When Hf4N3 [C2/m] is calculated with DFT (r2SCAN), the plasma frequency is 3.82 eV, the v_F,rms is 4.44 ×10⁵ m/s, the product of electrical resistivity ρ and carrier mean free path λ is 15.9 ×10⁻¹⁶ Ω m², the plasma frequency along the direction where it is lowest is 3.44 eV, the Drude plasma energy (maximum over directions) is 4.29 eV and the product of bulk resistivity and mean free path (ρ_0λ) along the optimal axis is 12.4 ×10⁻¹⁶ Ω m². When BaAg2Au [R3m] is calculated with DFT (r2SCAN), the ε_1 at 633 nm is -7.4 and the imaginary part of the dielectric function at 633 nm is 9.2. When Ti2RhCu3 [Fddd] is calculated with DFT (r2SCAN), the bulk resistivity times mean free path along the axis where the product is largest is 24.4 ×10⁻¹⁶ Ω m² and the degree of spin polarization of the current is 5 %. We ran DFT-PBEsol on Fr2ZnTe2 [Ibam] and found that its heat of formation is -0.82 eV atom⁻¹. We ran DFT (r2SCAN) on ErCoIn5 [P4/mmm] (remark: metallic, and in good metals electrons carry most of the heat) and found that its Pugh's ratio B/G is 1.96, its speed of longitudinal sound waves is 3.89 km s⁻¹, its transverse acoustic velocity is 2.14 km s⁻¹, its Debye sound velocity v_D is 2.39 km s⁻¹, its Debye characteristic temperature is 255 K and its lower limit of lattice thermal conductivity is 0.58 W/(m·K). When yttrium indium oxide [R-3c] is calculated with DFT (r2SCAN), the energy separation ΔE to the next valence band is 0.00 eV. When Y3PdAl3 [C2/m] is calculated with DFT (r2SCAN), the DOS at the Fermi level is 0.66 per eV per atom. We ran DFT (r2SCAN) on pyrite-type SiN2 (-1.2% uniaxial strain along [001]) (remark: doubtful) and found that its hole eff. mass (directional harmonic avg.) is 0.710 m_0. When NaTaO3/NaNbxSb1−xO3 (x = 0.75), coherently strained to (001)-oriented SrTiO3 is calculated with a dielectric-dependent hybrid+SOC (remark: this method failed a lab check: barrier for electrons), the CBO (second layer relative to the first layer) is -0.638 eV. When the (100) surface of MgNb2O6 [P42/mnm] (ending in 3 O over MgNb2, from the bulk band edges) is calculated with hybrid DFT (HSE06), the surface IP is 8.72 eV. When CsTlTiF6 [P312] is calculated with DFT (r2SCAN), the computed minimum direct band gap with spin-orbit coupling is 4.26 eV. We ran r²SCAN+rVV10 on the (0001) surface of Y4N3 [R-3m] (ending in Y over N) and found that its Y surface-atom displacement along the outward normal, referenced to the slab center is 0.01 angstrom. When C20H18N8NiS4 [P-1] is calculated with r²SCAN+rVV10, the ΔE_hull is 283 meV per atom, the cohesive energy of the solid is 4.87 eV atom⁻¹ and the ρ is 1.63 g/cm3. When Sn_i diffusion in gallium(III) arsenide [F-43m] (zinc-blende, q=+2) is calculated with hybrid DFT (HSE06), the E_mig for 3D diffusion is 1.27 eV. We ran PBEsol+D3(BJ) on Li4HF3 [Pm-3m] (remark: doubtful: it includes the strain energy of another functional's geometry) and found that its heat of formation is -2.40 eV atom⁻¹. We ran DFT (r2SCAN) on MnFe2SnC [C2/m] and found that its absolute local spin moment on Mn including SOC is 2.85 μB and its absolute local spin moment on Fe including SOC is 2.33 μB. We ran r²SCAN+SOC on LaAuO [P4/nmm] (remark: The undoped crystal's own electrons and holes change the coefficient by 10 μV/K or more up to 10¹⁹ per cm³ at 600 K and up to 10²⁰ at 900 K, and the second set's often at heavier doping and lower temperature too. Those values, of which some even have their sign reversed, hang on the gap, and on giving electrons and holes the same relaxation time. r2SCAN usually makes a gap too narrow. HSE06 gives these bands a gap of 0.34 eV) and found that its conductivity-to-relaxation-time ratio (undoped, a direction, 300 K) is 0.0010 ×10¹⁸ per Ω m s, its conductivity-to-relaxation-time ratio (undoped, a direction, 600 K) is 0.21 ×10¹⁸ per Ω m s, its conductivity-to-relaxation-time ratio (undoped, a direction, 900 K) is 1.6 ×10¹⁸ per Ω m s, its ratio of c-axis electrical conductivity to relaxation time at 300 K without doping is 0.00090 ×10¹⁸ per Ω m s, its ratio of c-axis electrical conductivity to relaxation time at 600 K without doping is 0.13 ×10¹⁸ per Ω m s and its ratio of c-axis electrical conductivity to relaxation time at 900 K without doping is 0.66 ×10¹⁸ per Ω m s. When CaAu5In2 [Immm] is calculated with DFT (r2SCAN), the avg. Bader vol. (Ca) is 13.9 Å^3, the avg. Bader vol. (Au) is 24.3 Å^3 and the avg. Bader vol. (In) is 19.3 Å^3. When ScAlN2 [P4/mmm] is calculated with DFT-PBEsol, the wavenumber of the lowest-lying optical phonon at the Brillouin zone centre (negative if imaginary) is 183.2 cm-1. When glassy As–Te–Se (38 at.% As, 25 at.% Te and 37 at.% Se) is calculated with r²SCAN+rVV10 (remark: a learned potential made the glass), the mass density is 4.850 g/cm3, the modulus of elasticity in tension is 16.388 GPa, the average CN is 2.403, the average nearest-neighbor bond length is 2.520 angstrom and the formation energy is 0.026 eV atom⁻¹. We ran r²SCAN+rVV10 with HSE06 band edges on Pca21 PtGeSe(100) on P4mm PbTiO3(210), fit 2 and found that its VBO (film relative to the substrate) is 1.18 eV and its CBO (film relative to the substrate) is -0.777 eV. When SrAgZnSi2 [I-4m2] is calculated with hybrid DFT (HSE06), the wavenumber of the lowest-lying optical phonon at the Brillouin zone centre (negative if imaginary) is 86.89 cm-1. When Ca2IrSn2 [C2/m] is calculated with DFT (r2SCAN), the elastic tensor component C44 is 32.0 GPa, the elastic tensor component C55 is 31.7 GPa, the elastic tensor component C66 is 24.7 GPa, the elastic tensor component C15 is 0.6 GPa, the elastic tensor component C25 is 5.6 GPa and the elastic tensor component C35 is 2.1 GPa. We ran r²SCAN+rVV10 on K3SmU2S6 [C2/m] (remark: 4f levels left out) and found that its computed E_g^SOC is 0.00 eV.